Q: What does r²SCANh give for double perovskite TiMgLa2O6?
A: The calculated least direct gap is 4.64 eV.

Q: What does r²SCAN + spin-orbit coupling give for p-type carriers in CaZn3C4O12 (#155)?
A: The Seebeck coefficient at 600 K (doping 1e+18 per cm³) is 762 μV/K, the Seebeck coefficient at 600 K (doping 1e+19 per cm³) is 564 μV/K, the Seebeck coefficient at 600 K (doping 1e+20 per cm³) is 367 μV/K and the Seebeck coefficient at 600 K (doping 1e+21 per cm³) is 179 μV/K.

Q: What does r²SCAN give for Ga3Ru4Ge (#47)?
A: The shear modulus is 96.5 GPa, the Young's modulus is 253 GPa, the Poisson ratio is 0.31, the density is 10.6 g/cm³, the hydrostatic bulk modulus is 226 GPa and the universal anisotropy index is 0.01.

Task: estimate the r²SCAN with HSE06 band edges result for Ga on the La site (Ga_La) in GaLaSrO4 (#107) (in the growth environment that most promotes this defect).
Answer: formation energy with Fermi level in mid gap 2.22 eV

Task: estimate the r²SCAN+rVV10 result for PdMn2Te6 (#162).
Answer: magnetisation 0.33 T and spin polarisation at Fermi level 51 %

Q: What does HSE give for hexagonal Ho2O3 (remark: 4f levels left out)?
A: The calculated band gap is 5.83 eV.
As measured, Ho2O3 (Ia-3) has a band gap of 5.42 eV.

Q: What does r²SCAN give for InNi3 (#194) (-0.8% strain applied along the [0001] axis)?
A: The lattice constant a is 5.301 Å, the lattice constant c is 4.151 Å, the density is 9.564 g/cm³, the mean distance to the nearest neighbour is 2.517 Å, the shortest distance from Ni to its first shell of neighbours is 2.476 Å and the longest distance from Ni to its first shell of neighbours is 2.824 Å.
In experiments on unstrained InNi3 (Ni3Sn type, P63/mmc), a = 5.32, c = 4.24 Å.

Q: What does r²SCAN + spin-orbit coupling give for Au4Ag3Mn (#139)?
A: The magnetic anisotropy constant is -0.30 MJ/m³, the magnetic anisotropy energy is -0.26 meV per magnetic atom and the spin magnetisation is 0.38 T.